{"compound": "La4Y2Cu3P3O6", "space_group": "Cmc21", "method": "r²SCAN", "unit cell volume (72 atoms) [Å³]": 1225}
{"compound": "Pb2Ni3O2", "space_group": "R-3m", "method": "PET-OMAD-S (machine-learned potential)", "unit cell volume (hexagonal axes, Z = 3) [Å³]": 326.3, "volume per atom [Å³]": 15.54}
{"compound": "InRuMg2", "space_group": "Imm2", "method": "PBEsol", "conventional cell volume (Z = 2) [Å³]": 138.2}
{"compound": "chalcopyrite AgInS2", "space_group": "I-42d", "method": "r²SCAN", "volume of the conventional unit cell (Z = 4) [Å³]": 393.9}